* Ba3Te2Se (space group P-3m1), 600 K: r²SCAN+rVV10 lattice thermal conductivity 2.3 W/(m K), isotopically pure lattice thermal conductivity 2.3 W/(m K), lattice thermal conductivity in 100 nm grains 1.9 W/(m K), lattice thermal diffusivity 2.3 mm²/s, isochoric heat capacity 1.01 MJ/(m³ K), heat capacity weighted anharmonic linewidth percent of frequency 2.7
* Pt2SeS (space group P-4m2), 600 K: DFT-r2SCAN lattice thermal conductivity 22 W/(m K), isotopically pure lattice thermal conductivity 22 W/(m K), lattice thermal conductivity in 100 nm grains 11 W/(m K), lattice thermal diffusivity 11 mm²/s, isochoric heat capacity 2.01 MJ/(m³ K), heat capacity weighted anharmonic linewidth percent of frequency 0.76
* BaCu2F7 (space group C2/c), 300 K: DFT-r2SCAN (remark: metallic, and in good metals electrons carry most of the heat; the lattice part leaves out scattering by electrons, so may be too high) lattice thermal conductivity 1.9 W/(m K), isotopically pure lattice thermal conductivity 1.9 W/(m K), lattice thermal conductivity in 100 nm grains 1.6 W/(m K), lattice thermal diffusivity 0.68 mm²/s, isochoric heat capacity 2.83 MJ/(m³ K), heat capacity weighted anharmonic linewidth percent of frequency 4.7
* KSi2N3 (space group Cmc21), 600 K: DFT-r2SCAN lattice thermal conductivity (a) 19 W/(m K), lattice thermal conductivity (b) 19 W/(m K), lattice thermal conductivity (c) 21 W/(m K)
* CsTbS2 (space group R-3m), 300 K: r²SCAN+rVV10 lattice thermal conductivity (a) 4.5 W/(m K), lattice thermal conductivity (b) 4.5 W/(m K), lattice thermal conductivity (c) 2.9 W/(m K)
* Pb2(BO3)F (space group P63/m), 300 K: DFT-r2SCAN lattice thermal conductivity 0.82 W/(m K), isotopically pure lattice thermal conductivity 0.82 W/(m K), lattice thermal conductivity in 100 nm grains 0.73 W/(m K), lattice thermal diffusivity 0.42 mm²/s, isochoric heat capacity 1.96 MJ/(m³ K)
* Nb3Ir (space group Pm-3n), at 600 K: DFT-r2SCAN (remark: metallic, and in good metals electrons carry most of the heat; by r2SCAN, their part is 24 W/(m K) at 300 K; the lattice part leaves out scattering by electrons, so may be too high) lattice thermal conductivity 16 W/(m K), isotopically pure lattice thermal conductivity 16 W/(m K), lattice thermal conductivity in 100 nm grains 12 W/(m K), lattice thermal diffusivity 6.8 mm²/s, isochoric heat capacity 2.39 MJ/(m³ K), heat capacity weighted anharmonic linewidth percent of frequency 0.50
* In2S3 (indium sulfide) (space group Cmc21), 300 K: r²SCAN+rVV10 lattice thermal conductivity 3.2 W/(m K), isotopically pure lattice thermal conductivity 3.2 W/(m K), lattice thermal conductivity in 100 nm grains 2.0 W/(m K), lattice thermal diffusivity 2.0 mm²/s, isochoric heat capacity 1.59 MJ/(m³ K), heat capacity weighted anharmonic linewidth percent of frequency 2.5
* In2AlP3 (space group I-4m2), 300 K: DFT-r2SCAN lattice thermal conductivity 34 W/(m K), isotopically pure lattice thermal conductivity 34 W/(m K), lattice thermal conductivity in 100 nm grains 9.8 W/(m K), lattice thermal diffusivity 22 mm²/s, isochoric heat capacity 1.53 MJ/(m³ K), heat capacity weighted anharmonic linewidth percent of frequency 0.48
* CeSe2S (space group P21/m), 300 K: r²SCAN+rVV10 lattice thermal conductivity 2.1 W/(m K), isotopically pure lattice thermal conductivity 2.1 W/(m K), lattice thermal conductivity in 100 nm grains 1.6 W/(m K), lattice thermal diffusivity 1.4 mm²/s, isochoric heat capacity 1.50 MJ/(m³ K), heat capacity weighted anharmonic linewidth percent of frequency 2.7
* CaMgSn (space group P4/nmm), 600 K: DFT-r2SCAN lattice thermal conductivity 2.1 W/(m K), isotopically pure lattice thermal conductivity 2.2 W/(m K), lattice thermal conductivity in 100 nm grains 1.7 W/(m K), lattice thermal diffusivity 1.4 mm²/s, isochoric heat capacity 1.49 MJ/(m³ K), heat capacity weighted anharmonic linewidth percent of frequency 2.9
* Sr5Br8Cl2 (space group P4/n), 300 K: r²SCAN+rVV10 lattice thermal conductivity (a) 0.90 W/(m K), lattice thermal conductivity (b) 0.90 W/(m K), lattice thermal conductivity (c) 0.76 W/(m K)
* MgCd2ZnO4 (space group Imma), 300 K: DFT-r2SCAN lattice thermal conductivity 5.0 W/(m K), isotopically pure lattice thermal conductivity 5.1 W/(m K), lattice thermal conductivity in 100 nm grains 3.3 W/(m K), lattice thermal diffusivity 1.6 mm²/s, isochoric heat capacity 3.14 MJ/(m³ K), heat capacity weighted anharmonic linewidth percent of frequency 4.9
* AgZnGaS3 (space group Cm), 600 K: DFT-r2SCAN lattice thermal conductivity 1.3 W/(m K), isotopically pure lattice thermal conductivity 1.3 W/(m K), lattice thermal conductivity in 100 nm grains 0.93 W/(m K), lattice thermal diffusivity 0.67 mm²/s, isochoric heat capacity 1.94 MJ/(m³ K), heat capacity weighted anharmonic linewidth percent of frequency 6.7
* Zn2SnGeN4 (space group Pmn21), 600 K: DFT-r2SCAN lattice thermal conductivity (a) 21 W/(m K), lattice thermal conductivity (b) 17 W/(m K), lattice thermal conductivity (c) 20 W/(m K)
* SrGa4S7 (space group Pmn21), 600 K: DFT-r2SCAN lattice thermal conductivity 0.62 W/(m K), isotopically pure lattice thermal conductivity 0.62 W/(m K), lattice thermal conductivity in 100 nm grains 0.57 W/(m K), lattice thermal diffusivity 0.36 mm²/s, isochoric heat capacity 1.73 MJ/(m³ K), heat capacity weighted anharmonic linewidth percent of frequency 6.5
* Zn2SeS (space group P3m1), 300 K: DFT-r2SCAN lattice thermal conductivity 18 W/(m K), isotopically pure lattice thermal conductivity 19 W/(m K), lattice thermal conductivity in 100 nm grains 6.7 W/(m K), lattice thermal diffusivity 9.7 mm²/s, isochoric heat capacity 1.82 MJ/(m³ K), heat capacity weighted anharmonic linewidth percent of frequency 1.6
* hexagonal indium manganite (space group P63cm), 300 K: r²SCAN+U lattice thermal conductivity 5.8 W/(m K), isotopically pure lattice thermal conductivity 5.9 W/(m K), lattice thermal conductivity in 100 nm grains 4.0 W/(m K), lattice thermal diffusivity 2.1 mm²/s, isochoric heat capacity 2.79 MJ/(m³ K), heat capacity weighted anharmonic linewidth percent of frequency 2.8
* NaScS2 (space group R-3m), 600 K: DFT-r2SCAN lattice thermal conductivity 2.9 W/(m K), isotopically pure lattice thermal conductivity 2.9 W/(m K), lattice thermal conductivity in 100 nm grains 2.6 W/(m K), lattice thermal diffusivity 1.5 mm²/s, isochoric heat capacity 2.01 MJ/(m³ K), heat capacity weighted anharmonic linewidth percent of frequency 3.5
* YGaTeO6 (space group P-31c), at 600 K: DFT-r2SCAN lattice thermal conductivity 5.3 W/(m K), isotopically pure lattice thermal conductivity 5.3 W/(m K), lattice thermal conductivity in 100 nm grains 4.0 W/(m K), lattice thermal diffusivity 1.7 mm²/s, isochoric heat capacity 3.10 MJ/(m³ K), heat capacity weighted anharmonic linewidth percent of frequency 2.7
* SrAg(SeO3)2 (space group C2/c), at 600 K: DFT-r2SCAN lattice thermal conductivity (a) 0.84 W/(m K), lattice thermal conductivity (b) 1.5 W/(m K), lattice thermal conductivity (c) 1.3 W/(m K)
* Sr2OsH6 (space group Fm-3m), 300 K: DFT-r2SCAN lattice thermal conductivity 14 W/(m K), isotopically pure lattice thermal conductivity 14 W/(m K), lattice thermal conductivity in 100 nm grains 8.6 W/(m K), isochoric heat capacity 1.69 MJ/(m³ K)
* ZnInAlS4 (space group I-4), at 600 K: DFT-r2SCAN lattice thermal conductivity 4.6 W/(m K), isotopically pure lattice thermal conductivity 4.6 W/(m K), lattice thermal conductivity in 100 nm grains 2.5 W/(m K), lattice thermal diffusivity 2.6 mm²/s, isochoric heat capacity 1.76 MJ/(m³ K), heat capacity weighted anharmonic linewidth percent of frequency 3.0
* MgTe (space group Pmmn), at 300 K: r²SCAN+rVV10 lattice thermal conductivity (a) 4.2 W/(m K), lattice thermal conductivity (b) 2.1 W/(m K), lattice thermal conductivity (c) 1.0 W/(m K)
* alpha-vanadium pentoxide, 300 K: r²SCAN+rVV10 lattice thermal conductivity 7.1 W/(m K), isotopically pure lattice thermal conductivity 7.1 W/(m K), lattice thermal conductivity in 100 nm grains 5.3 W/(m K), lattice thermal diffusivity 3.0 mm²/s, isochoric heat capacity 2.39 MJ/(m³ K), heat capacity weighted anharmonic linewidth percent of frequency 2.4; vs experimental value: thermal conductivity = 4.4 W/(m K) (298 K)
* MgCr2O4 (magnesium chromite) (space group Cmcm), 600 K: r²SCAN+U lattice thermal conductivity 5.5 W/(m K), isotopically pure lattice thermal conductivity 5.6 W/(m K), lattice thermal conductivity in 100 nm grains 4.5 W/(m K), lattice thermal diffusivity 1.4 mm²/s, isochoric heat capacity 4.05 MJ/(m³ K), heat capacity weighted anharmonic linewidth percent of frequency 4.7
* fluorite calcium fluoride, 600 K: DFT-r2SCAN lattice thermal conductivity 5.1 W/(m K), isotopically pure lattice thermal conductivity 5.2 W/(m K), lattice thermal conductivity in 100 nm grains 4.5 W/(m K), lattice thermal diffusivity 1.7 mm²/s, isochoric heat capacity 2.98 MJ/(m³ K), heat capacity weighted anharmonic linewidth percent of frequency 6.2
* MgIn2Se4 (magnesium indium selenide) (space group R-3m), 600 K: r²SCAN+rVV10 lattice thermal conductivity 2.8 W/(m K), isotopically pure lattice thermal conductivity 2.9 W/(m K), lattice thermal conductivity in 100 nm grains 2.2 W/(m K), lattice thermal diffusivity 1.9 mm²/s, isochoric heat capacity 1.51 MJ/(m³ K), heat capacity weighted anharmonic linewidth percent of frequency 4.1
* CaCoOS (space group P63mc), at 600 K: DFT-r2SCAN lattice thermal conductivity 4.2 W/(m K), isotopically pure lattice thermal conductivity 4.2 W/(m K), lattice thermal conductivity in 100 nm grains 3.3 W/(m K), lattice thermal diffusivity 1.8 mm²/s, isochoric heat capacity 2.39 MJ/(m³ K), heat capacity weighted anharmonic linewidth percent of frequency 3.1
* Sc2GeO5 (space group C2/c), 300 K: DFT-r2SCAN lattice thermal conductivity 9.6 W/(m K), isotopically pure lattice thermal conductivity 9.7 W/(m K), lattice thermal conductivity in 100 nm grains 5.2 W/(m K), lattice thermal diffusivity 4.0 mm²/s, isochoric heat capacity 2.39 MJ/(m³ K), heat capacity weighted anharmonic linewidth percent of frequency 1.2
* CsVS2 (space group C2/c), 600 K: r²SCAN+rVV10 lattice thermal conductivity 1.1 W/(m K), isotopically pure lattice thermal conductivity 1.1 W/(m K), lattice thermal conductivity in 100 nm grains 1.0 W/(m K), lattice thermal diffusivity 0.79 mm²/s, isochoric heat capacity 1.38 MJ/(m³ K), heat capacity weighted anharmonic linewidth percent of frequency 5.6
* GdCrTeO6 (space group P-31c), at 600 K: r²SCAN+U lattice thermal conductivity 5.0 W/(m K), isotopically pure lattice thermal conductivity 5.1 W/(m K), lattice thermal conductivity in 100 nm grains 4.0 W/(m K), lattice thermal diffusivity 1.7 mm²/s, isochoric heat capacity 3.02 MJ/(m³ K), heat capacity weighted anharmonic linewidth percent of frequency 1.8